First-principles data

CsAgMgBr4 [P21/m] by r2SCAN+rVV10 -> electron density-of-states effective mass 0.35 mₑ, effective density of states in the conduction band at 300 K 5.2e+18 cm⁻³, energy separation to the next conduction band 0.79 eV, hole effective mass mh* 1.8 mₑ, effective hole mass for density of states calculations 6.4 mₑ, effective density of states for holes at T = 300 K 4.1e+20 cm⁻³
Cs2RbBiCl6 [P21/c] by r2SCAN+rVV10 -> Bader volume averaged over Cs sites 39.9 Å3, Bader volume averaged over Rb sites 27.3 Å3, Bader volume averaged over Bi sites 20.0 Å3, Bader volume averaged over Cl sites 37.0 Å3
langasite-type TaGa3Sr3Si2O14 by r2SCAN meta-GGA -> me* in the ab plane 1.1 mₑ, effective electron mass in the c direction 0.41 mₑ
IrK4S4 [C2/m] by DFT (PBEsol) (remark: not the ground state) -> average volume per atom 28.0 A^3/atom
Mg2ScLaLi2Sb4 [P-3m1] by r2SCAN meta-GGA -> net magnetic moment μ 0.00 Bohr magnetons per atom
Y2Sc3GaN6 [C2/m] by r2SCAN meta-GGA -> E_form -1.68 eV/atom
C19H9F6O3P [R-3c] by HSE06 hybrid DFT -> calculated direct band gap 2.57 eV, calculated band gap with SOC 2.57 eV
C11H7N [P21] by HSE06 hybrid DFT -> calculated direct band gap 3.43 eV, calculated band gap with SOC 3.34 eV
Ca2PdPt3Al4 [P-4m2] by r2SCAN meta-GGA -> zz component of the Ca electric-field-gradient tensor in its principal axis system 1.12 ×10²¹ V/m², EFG asymmetry parameter η at the Ca site 0.32, magnitude of the Ca quadrupole coupling constant 1.11 MHz, highest Ca NQR frequency 0.234 MHz, zz component of the Pd electric-field-gradient tensor in its principal axis system 9.94 ×10²¹ V/m², EFG asymmetry parameter η at the Pd site 0.00
ZnAl4O7 [C2/c], holes by HSE06 + SOC (remark: The holes are so heavy that they may hop rather than move in bands, which the calculation assumes) -> S at carrier concentration 1e+18 cm⁻³ and T = 900 K 855 μV/K, S at carrier concentration 1e+19 cm⁻³ and T = 900 K 657 μV/K, S at carrier concentration 1e+20 cm⁻³ and T = 900 K 458 μV/K
Ir5Ru2Mn [I4/mmm] by r2SCAN + SOC -> Mn orbital moment for magnetization along the c axis 0.070 μ_B, μ_orb of Mn (spins ∥ a) 0.081 μ_B, μ_orb of Ru (spins ∥ a) -0.013 μ_B
V5C2 [C2/c] by r2SCAN meta-GGA -> net magnetic moment μ 0.00 Bohr magnetons per atom